rock-salt zirconium mononitride was studied in r2SCAN with the coupling to phonons, where its electronic specific heat coefficient γ calculated with r2SCAN equals 2.82 mJ/(mol K²). Experimentally, it has a Sommerfeld coefficient of 2.66 mJ/(mol K²) (B1, low-temperature specific heat).